{"compound": "intermetallic La₅Mg₄Al₄", "space_group": "I4/m", "method": "r2SCAN meta-GGA", "states at the Fermi level per eV per atom of its element (La 5d)": 1.07, "states at the Fermi level per eV per atom of its element (La 4f)": 0.085, "states at the Fermi level per eV per atom of its element (Al 3p)": 0.49}